DFT results

| crystal | symmetry | system | method | net magnetic moment μ [μ_B/atom] |
|---|---|---|---|---|
| lacunar spinel AlMo4S8 | F-43m | - | r2SCAN | 0.1 |
| Ti2Co4CuRh | P4/mmm | under 10 GPa pressure | PBEsol | 0.1 |